First-principles data

| Formula | Space group | Functional | G [GPa] | Young's modulus [GPa] | Poisson coefficient | Mass per unit volume [g/cm³] | Bulk modulus of elasticity [GPa] | AU |
|---|---|---|---|---|---|---|---|---|
| LiCoAs | #129 | r2SCAN | 38.8 | 96.2 | 0.24 | 5.43 | 61.2 | 0.90 |
| MgRuCuGa | Pmmm | r2SCAN | 75.9 | 194 | 0.27 | 7.78 | 142 | 0.73 |